At the DFT (r2SCAN) level, SrMg2Au2 (P4/mmm) shows a unscreened plasma energy of free electrons of 6.22 eV, a least unscreened plasma energy over polarisations of 5.80 eV, a lowest plasmon of 8.09 eV, a plasmonic quality −ε1/ε2 at 633 nm of 2.1, a sunlight absorbed by an opaque piece of 19 % and a daylight through a 10 nm film of 42 %.
According to r2SCAN-L, the point defect Cd_Lu (site 1 of 2) in Bi₃LuO₆ (R3̄) (1 in 4) has a net spin moment of the cell of 1 μB and a largest spin moment on one atom of 0.044 μB.
According to DFT (r2SCAN), MgPt₂Sb₂Ti (I4̄2d) has an electrons per atom (filled shells, Ti 3d) of 2.8, a band centre from the valence band top (filled shells, Ti 3d) of -2.26 eV, an electrons per atom (filled shells, Pt 5d) of 9.1, a band centre from the valence band top (filled shells, Pt 5d) of -4.28 eV, an electrons per atom (filled shells, Sb 5s) of 1.7 and a band centre from the valence band top (filled shells, Sb 5s) of -10.28 eV.
According to DFT (PBEsol), ordered In₀.₅Al₀.₅Ge (P4/mmm) (remark: without LO-TO splitting) has a highest zone-center phonon of 202 cm-1.
According to r2SCAN+U, B₂CeClO₄ (P1̄) has a mean on site force constant (Ce) of 157 N/m, a mean on site force constant (B) of 649 N/m, a mean on site force constant (O) of 406 N/m and a mean on site force constant (Cl) of 57 N/m.
According to SG4, At₂Cs₂ORb₂ (I4/mmm) (remark: doubtful) has a static dielectric constant of 8.
Experimentally, CaWO4 (scheelite, I41/a) has a refractive index of 1.92 (at 589 nm, in the basal plane) and a refractive index of 1.937 (single crystal, at 589 nm, along c). According to DFT (r2SCAN), calcium tungstate (Cmc2₁) has a refractive indices for light polarised (along a) of 2.276, a refractive indices for light polarised (along b) of 2.120 and a refractive indices for light polarised (along c) of 2.120.
According to DD-RSH-CAM, O vacancy in Ba2WO5 (Pnma) (site 4a at 0 0 0) (remark: further charges may be stable) has a transition level above valence band (+2/+1) of 4.57 eV, a transition level below conduction band (+2/+1) of 1.08 eV, a transition level above valence band (+1/0) of 4.93 eV and a transition level below conduction band (+1/0) of 0.72 eV.
According to DFT (r2SCAN), Ga₃RhTi₄ (P4/mmm) has a mean Bader charge (Ti) of 1.11 e, a mean Bader charge (Rh) of -1.55 e and a mean Bader charge (Ga) of -0.97 e.
According to r2SCAN with the coupling to phonons, AgBaIn₄ (Cmcm) has a Sommerfeld coefficient γ in r2SCAN of 7.35 mJ/(mol K²).
According to DFT (r2SCAN), AgC₄O₁₂Zn₃ (C2) has an energy above hull of 35 meV/atom, a cohesive energy of 4.97 eV/atom and a density of 4.45 g/cm³.
At the PET-OMAD-S (machine-learned potential) level, LiNa₂ (Cmcm) shows a volume of 31 Å³/atom.